Q: What does PBE give for Pt2Mo-type VNi2 (Immm)?
A: The cell volume is 68.78 Å³ and the number of atoms in the cell is 6.

Task: estimate the SevenNet-0 (machine-learned potential) result for BeAu2F4 (I-42m, #121).
Answer: volume of the conventional unit cell (Z = 2) 205.2 Å³ and volume per atom 14.65 Å³